Calculations on Cu2AuZn3 (space group P4/mmm) with WC yield a density of states within about 0.2 eV of the Fermi level of 0.249 states/eV per atom.

With r2SCAN+rVV10, we obtain for AuBi2Ca4 (space group R-3m) an electrons per atom (filled shells, Au 5d) of 9.9, a band centre from the Fermi level (filled shells, Au 5d) of -5.09 eV, an electrons per atom (filled shells, Bi 6s) of 1.8, a band centre from the Fermi level (filled shells, Bi 6s) of -11.52 eV, an electrons per atom (filled shells, Bi 6p) of 4.8 and a band centre from the Fermi level (filled shells, Bi 6p) of -2.85 eV.